Computed values

Crystal, Space group, Method, Result
ZrAs, Fm-3m, PBEsol, cell volume V 159.7 Å³; number of atoms in the cell 8; volume per atom 19.96 Å³
4H-SiC, -, Vashishta (force field), cell volume V 82.36 Å³; number of atoms in the cell 8
Ba2IrGa, Pmmn, r2SCAN, cell volume V 256.5 Å³; number of formula units Z 2
RuFe3Sn4, R3, PET-OMat-S (machine-learned potential), "cell volume V (hexagonal axes, 24 atoms) 413.4 Å³"
Fe2AsCl, P4mm, PBE+D3(BJ), cell volume V 70.55 Å³; number of formula units Z 1
CaYBiSe4, P2/m, r2SCAN+rVV10, cell volume V (Z = 1) 198.5 Å³
RuAsSe, P2_1/c, PBEsol, cell volume V 207.5 Å³; number of atoms in the cell 12
BaCrS2, P4/nmm, r2SCAN, cell volume V 194.8 Å³; number of atoms in the cell 8